Computed values

RbFeAsO4 (space group Pna21) was studied in PBE+U, where its formation energy equals -1.88 eV/atom.
W10Si20N40Se3 (space group C2) was studied in r²SCAN+rVV10, where its density equals 6.00 g/cm³ and its cohesive energy equals 6.32 eV/atom.
Within PET-OMAD-S (machine-learned potential), MgZnO2 (space group R-3m) (+1.6% uniaxial strain along [1-100]) is found to have a lowest optical phonon at the zone centre (negative if imaginary) of 153.0 cm⁻¹.
Pb4Te3Se (space group R3m) was studied in PET-OMat-S (machine-learned potential), where its volume equals 34.8 Å³/atom.